Calculated properties

Formula; Space group; Method; Remark; Result
CsB2F7; C2; PBE; -; volume of the conventional unit cell (Z = 2) 380.2 Å³
MgCd3Te4; Amm2; PET-OMat-S (machine-learned potential); -; "cell volume 574.0 Å³; number of formula units Z 2"
RuCu₃Al₆; P3m1, no. 156; r²SCAN; -; "volume of the conventional unit cell 148.3 Å³; number of atoms in the cell 10"
KBi2NbSe6; C2/m; SevenNet-0 (machine-learned potential); -; "cell volume 1253 Å³; number of formula units Z 4"
Y2Ir3Ga; R-3m; PBEsol; -; unit cell volume (hexagonal axes, Z = 3) 314.9 Å³
Mg₂PbS₃; P-3m1, no. 164; r²SCAN; -; "cell volume 123.0 Å³; number of formula units Z 1"
AgCu₂VO₄; C2/c, no. 15; PBE+U; -; unit cell volume (32 atoms) 440.0 Å³
HfNb2O6; P-3m1; PBEsol; -; "cell volume 91.46 Å³; number of formula units Z 1"
LiMgVO4; Cmcm; r²SCAN; -; "cell volume 299.6 Å³; number of formula units Z 4"
TiGeO₄; P-42₁m, no. 113; r²SCAN; -; "cell volume 118.9 Å³; number of atoms in the cell 12"
scandium oxide (Sc₂O₃); P-3m1, no. 164; SevenNet-l3i5 (machine-learned potential); -; "volume of the unit cell 56.51 Å³; number of atoms in the cell 5; volume per atom 11.30 Å³"
PbGaAlSe₄; P4/nbm, no. 125; optB88-vdW; -; "unit cell volume 388.9 Å³; number of formula units Z 2"
Ge6Sn3SiC6; Pm; PBEsol; -; "unit cell volume 248.7 Å³; number of atoms in the cell 16"
In₃AlNAs₃; P3m1, no. 156; PET-OMat-S (machine-learned potential); -; "unit-cell volume 195.6 Å³; number of formula units Z 1"
FeCo₅Te₆; R-3, no. 148; r²SCAN; -; "volume of the unit cell (hexagonal axes) 619.5 Å³; number of formula units Z 3"
Mg₄Te₃Se; I-42m, no. 121; r²SCAN+rVV10; -; "unit cell volume 502.2 Å³; number of formula units Z 2; volume per atom 31.39 Å³"
ZrSnN2Cl2; C2/m; optB88-vdW; -; volume of the unit cell (24 atoms) 434.7 Å³
CaBiO₃; R3, no. 146; r²SCAN; -; cell volume V (hexagonal axes, Z = 6) 448.2 Å³
Ni2Al5; C2/m; EAM (force field); doubtful: it relaxed to a cell whose proportions differ from the given one's by over 8%; "unit-cell volume 190.8 Å³; number of atoms in the cell 14"
BaSrPdPtH₈; Cm, no. 8; r²SCAN; -; "unit cell volume 319.1 Å³; number of atoms in the cell 24"
SrNbO2N; Ima2; r²SCAN; -; "unit cell volume 269.0 Å³; number of formula units Z 4"
Cs₂LuF₅; Amm2, no. 38; r²SCAN; -; unit cell volume (16 atoms) 321.1 Å³
InSnBi; I4mm, no. 107; mBEEF; -; conventional cell volume (6 atoms) 167.5 Å³
Ge₃As₄; P6₃/m, no. 176; r²SCAN; -; "volume of the unit cell 377.4 Å³; number of atoms in the cell 14"
TiPt₂Ge₃; Pm, no. 6; HSE03; -; "volume of the conventional unit cell 100.9 Å³; number of atoms in the cell 6; volume per atom 16.82 Å³"
Ga2Al5P7; R3m; HSE06; -; "conventional cell volume (hexagonal axes) 857.7 Å³; number of atoms in the cell 42"
Ni₇B; Cmcm, no. 63; r²SCAN; -; volume of the unit cell (32 atoms) 316.5 Å³
InN; F-43m; r²SCAN; -; unit cell volume (8 atoms) 124.9 Å³
In₅AsSb₄; R3m, no. 160; PET-OMat-S (machine-learned potential); -; "unit cell volume (hexagonal axes, 30 atoms) 1055 Å³; volume per atom 35.15 Å³"
Y₃O₄Cl; Cmcm, no. 63; r²SCAN; -; "cell volume 542.7 Å³; number of atoms in the cell 32"
lithium thioindate (LiInS₂); Pmc2₁, no. 26; r²SCAN; -; conventional cell volume (8 atoms) 182.6 Å³
Rb₂MgCdF₆; Fm-3m, no. 225; r²SCAN+SOC; -; "unit cell volume 603.0 Å³; number of atoms in the cell 40; volume per atom 15.07 Å³"